Simulation summary

Compound  Space group  Case  Theory  Remark  Result
L12 Au$_{3}$Cu  -  -  PBEsol  -  minimum optical phonon frequency ω$_{min}$ at the Γ point (imaginary modes negative) 87.07 cm^-1; λ$_{ep}$ 0.196; mean free path l$_{e}$ of conduction electrons at room temperature 24.99 nm
Bi$_{3}$Ga$_{5}$O$_{12}$  Ia-3d, #230  Bi$_{\mathrm{Ga}}$, Wyckoff site 16a, x = 0, y = 0, z = 0  r2SCAN with HSE06 band edges  further charges may be stable  PL band width W(300 K) for electron capture by the +2 state 0.75 eV
NbMn$_{2}$C$_{2}$  P-3, #147  double counting: fixed, bands: r2scan, kelvin: 600  r2SCAN+DMFT at 600 K with a fixed double counting  -  magnetic-ion contribution to the states at the poorer edge of the DMFT gap (0 if there is no gap or a wide band sets it) 0.00 %
Cs$_{2}$ZnRu(CN)$_{6}$  Fm-3m, #225  -  r²SCAN  -  energy separation ΔE to the next valence band 0.00 eV
LiCm$_{2}$IrO$_{6}$  P2$_{1}$/c, #14  -  r²SCAN  -  resistivity × MFP, worst axis 372 ×10⁻¹⁶ Ω m²; spin polarization P of the electric current 100 %
WNiAl$_{2}$  Fm-3m, #225  Cu$_{\mathrm{Ni}}$, on 1 of 8 sublattice sites  TM  doubtful: it includes the strain energy of another functional's geometry  ΔE$_{sub}$ 0.61 eV
Ti$_{2}$Ru$_{3}$Ir$_{3}$Al$_{4}$  Imm2, #44  Al$_{\mathrm{Ru}}^{0}$ (site 2 of 3), 24-site supercell  HSEsol  -  density of states within about 0.4 eV of the Fermi energy 0.150 states/eV per atom
CS2  P42/mnm  at 0.5 GPa  rVV10  -  electron effective mass m* 0.96 mₑ